Computed values

tetragonal BaLaNiO4 in I4mm / r2SCAN (remark: the magnetic order is undecided) / magnetic moment per formula unit: 0.00 μB
monoclinic Na2CoF6 in P21/c / r²SCAN+U (remark: the magnetic order is undecided) / magnetic moment per formula unit: 1.00 μB
tetragonal UMnSbN in P4/nmm / r²SCAN+rVV10 / magnetic moment per formula unit: 0.00 μB
GaSb in Pbcm / r²SCAN+rVV10 / magnetic moment per formula unit: 0.00 μB
orthorhombic CaInNiO4 in P212121 / PBE+U / magnetic moment per formula unit: 0.00 μB
spinel ZnFe2O4 in Fd-3m / r²SCAN+U / magnetic moment per formula unit: 0.00 μB
tetragonal CoO in P42/mmc / LDA / magnetic moment per formula unit: 0.47 μB
tetragonal LiCrTe2 in I41/amd / r2SCAN / magnetic moment per formula unit: 3.06 μB
Ir2As5O12 in C2/m / r2SCAN (remark: another spin order may be lower) / magnetic moment per formula unit: 1.11 μB
orthorhombic TaMnSi2 in Immm / r2SCAN / magnetic moment per formula unit: 0.00 μB
LuRhF8 in Cccm / r2SCAN / magnetic moment per formula unit: 0.00 μB
orthorhombic Na3InV2O8 in Pnnm / r2SCAN / magnetic moment per formula unit: 0.00 μB